ZrTiN2 (space group C2/m) by MS2 → density of states within about 0.2 eV of the Fermi level 0.397 states/eV per atom
V₂Sc₂C₃ (space group C2/m) by r2SCAN meta-GGA → nearest neighbours (V–C) 1.99 Å, nearest neighbours (Sc–C) 2.30 Å
TiO₂ (space group R3m), on the lattice of MoO2 by DFT-LDA → lowest optical phonon at the zone centre (negative if imaginary) -254.9 cm⁻¹
FeTi₆Sb₂ (space group P6̄2m) by r2SCAN meta-GGA → interband ε2 (3 eV) 18, interband ε2 (5 eV) 9.0
Tl₂KCsTe₂ (space group P3̄m1) by r2SCAN+rVV10 shifted to the HSE06 gap → calculated onset above band gap 0.54 eV, onset of direct absorption at 10 per μm 2.53 eV, direct absorption at 589 nm 0.00 per μm, efficiency of an ideal solar cell 0.5 μm thick by direct absorption 11.8 %
amorphous Si47C30N17H6 at 2.497 g/cm³ by r2SCAN+rVV10 (remark: a learned potential made the glass) → electronic dielectric constant 6.46, static dielectric constant 10.5
CuNdSrS₃ (space group Pnma), (101) surface plane, Cu termination above S and S, from the bulk band edges by HSE06 hybrid DFT (remark: 4f levels left out) → surface ionization energy 6.3 eV
L12 Ni₃Mn, (110) surface plane by r2SCAN meta-GGA → surface energy 2.5 J/m²
Ga₃InAs₂Sb₂ (space group R3m), +1.5% biaxial strain in the (11-20) plane by r2SCAN meta-GGA → strain normal to the (11-20) plane -0.869 %
Al₂BeS₄ (space group I4̄2m), at 300 K by r2SCAN meta-GGA → frequency below which heat is carried in 100 nm grains (50%) 108 cm-1, frequency below which heat is carried in 100 nm grains (90%) 203 cm-1
HfRh5Zn4 (space group P4/mmm) by r2SCAN meta-GGA → unscreened plasma energy of free electrons 5.10 eV, least unscreened plasma energy over polarisations 4.61 eV, lowest plasmon 13.01 eV, plasmonic quality −ε1/ε2 at 633 nm 0.03, sunlight absorbed by an opaque piece 41 %, daylight through a 10 nm film 28 %
Au₅Ag₄Cu₂ (space group Pbam) by r2SCAN meta-GGA → volume 16 Å³ per atom
VY₂O₅ (space group P2₁2₁2₁) by r2SCAN+U → electrons per atom (filled shells, Y 4d) 1.1, band centre from the valence band top (filled shells, Y 4d) -3.91 eV, electrons per atom (filled shells, V 3d) 2.9, band centre from the valence band top (filled shells, V 3d) -3.77 eV, electrons per atom (filled shells, O 2p) 4.9, band centre from the valence band top (filled shells, O 2p) -3.51 eV
PdNiLaP₂ (space group P4/nmm) by r2SCAN meta-GGA → permittivity at 633 nm (ε1) 2.8, permittivity at 633 nm (ε2) 16
cubic FeNi₃ (100) on fcc Cu (100), coincidence cell 2 by r2SCAN+rVV10 → work of separation 4.79 J/m², shortest distance across 2.49 Å, contact potential 0.128 eV
Ti₂Ni₃Te₃O₁₆ (space group Cm) by r2SCAN+U → electrons per atom (filled shells, Ni 3d) 8.2, band centre from the valence band top (filled shells, Ni 3d) -2.92 eV, electrons per atom (filled shells, Ti 3d) 1.9, band centre from the valence band top (filled shells, Ti 3d) -3.51 eV, electrons per atom (filled shells, Te 5s) 0.7, band centre from the valence band top (filled shells, Te 5s) -10.70 eV
MoVAlO₆ (space group P4₂nm) by r2SCAN+U shifted to the HSE06 gap → calculated onset above band gap 0.07 eV, onset of direct absorption at 10 per μm 2.95 eV, direct absorption at 589 nm 2.7 per μm, efficiency of an ideal solar cell 0.5 μm thick by direct absorption 24.0 %
MgSiB₂O₆ (space group R3̄) by r2SCAN meta-GGA → hole mass (in the ab plane) 1.8 m_e, hole mass (along c) 3.5 m_e
C₇H₄O₂SZn (space group C2/c) by r2SCAN+rVV10 → quadrupole coupling size (S) 31.1 MHz, highest NQR line (S) 16.1 MHz
Rh₃ScB₄ (space group P6₃/m), neutral V(Sc), 32-atom cell, from the pure elements by r2SCAN meta-GGA → formation energy 4.5 eV
Sr₂BN₂I (space group P2₁/m) by r2SCAN meta-GGA → electron mass (along b) 0.36 m_e, electron mass (at 11° from [101]) 0.37 m_e, electron mass (at 25° from [10−1]) 0.39 m_e
Y2NiAl4Si2 (space group I4/mmm) by rMS-RPBEl → formation energy -0.6 eV per atom
Fe₂NbCa₃S₉ (space group P3̄m1) by GGA-PBEsol (remark: without LO-TO splitting) → highest zone-center phonon 437 cm⁻¹
Sc₃YC₂Se₂ (space group P3m1), on the lattice of YSc3C2S2 by HISS (remark: doubtful) → calculated band gap 0.3 eV
Sn₂GeSi (space group C2) by GGA-PBEsol → volume 27 Å³ per atom
GaMnBiO₅ (space group Pbam) by r2SCAN+U shifted to the HSE06 gap → refractive index at 589 nm (along a) 2.47, refractive index at 589 nm (along b) 2.58, refractive index at 589 nm (along c) 2.56
Al₂GaIn₃As₆ (space group Cm) by TASK → onset of strong absorption (10 per μm) 2.625 eV, reflectance at 589 nm 28.23 %, refractive index at 589 nm 3.257, extinction coefficient at 589 nm 0.179, refractive index at 193 nm 1.994, extinction coefficient at 193 nm 2.290
WZnMg₂N₄ (space group I4̄2m), holes in the valence band by HSE06 + SOC → Seebeck coefficient at 600 K (doping 1e+18 per cm³) 773 μV/K, Seebeck coefficient at 600 K (doping 1e+19 per cm³) 574 μV/K, Seebeck coefficient at 600 K (doping 1e+20 per cm³) 377 μV/K, Seebeck coefficient at 600 K (doping 1e+21 per cm³) 188 μV/K
Ba2Zn5Al3 (space group P-4m2) by r2SCAN meta-GGA → volume 22 Å³ per atom
Al6AsN5 (space group P31m) by r2SCAN meta-GGA → density 3.567 g/cm³, mean distance to the nearest neighbour 1.937 Å, lattice constant a 5.637 Å, lattice constant c 5.191 Å, mean distance from N to its 4 nearest neighbours 1.922 Å, mean distance from As to its 4 nearest neighbours 2.360 Å
Zr4NS (space group I41md) by r2SCAN meta-GGA → volume 19 Å³ per atom
CsRb2SiF7 (space group P4/mbm), (100) surface, ending in Rb over F by r2SCAN meta-GGA → surface energy 0.2 J/m²